* melt-quenched amorphous 51.8In₂O₃-30Ga₂O₃-18.2SnO₂ (mol%): r2SCAN+rVV10 (remark: a learned potential made the glass; this method failed its lab check; its conductivities tend to be low) vibrational thermal conductivity at 600 K in the Allen–Feldman model 0.903 W m⁻¹ K⁻¹